Calculated properties

r²SCAN predicts that the Sr-Y-In compound SrYIn (space group P4/nmm, no. 129) has a plasma frequency ω_p of 1.72 eV, a r.m.s. Fermi speed of 3.05 ×10⁵ m/s, a bulk resistivity × electron mean free path of 54.6 ×10⁻¹⁶ Ω m², a ħω_p,min of 1.66 eV, a highest plasma frequency ω_p in any direction of 1.76 eV and a figure of merit ρλ along the optimal transport axis of 48.1 ×10⁻¹⁶ Ω m².